Calculated properties

* GdNi7O12 (space group Im-3), 155Gd Mössbauer spectrum: DFT-r2SCAN Gd Mössbauer isomer shift with respect to a source in SmPd3 0.65 mm/s, gadolinium nuclear quadrupole coupling e²Qq 0.00 mm/s
* Ba3GdTiS6 (space group R-3c), 155Gd Mössbauer spectrum: r²SCAN+rVV10 Gd Mössbauer isomer shift with respect to a source in SmPd3 0.51 mm/s, gadolinium nuclear quadrupole coupling e²Qq -9.34 mm/s, Vzz(Gd) -21.2 ×10²¹ V/m², asymmetry parameter η of the Gd EFG tensor 0.00